DFT results

Q: What does r²SCAN give for the (11-20) facet of ScRu3Al2 intermetallic (P-3m1) (remark: on (11−20), next to Ru and Sc)?
A: The r2SCAN N2* dissociation barrier is 1.46 eV, the energy of the N2 dissociation transition state with the r2SCAN functional is -0.36 eV and the adsorption energy ΔE_ads of N2 dissociated into neighboring fragments, calculated with r2SCAN is -2.24 eV.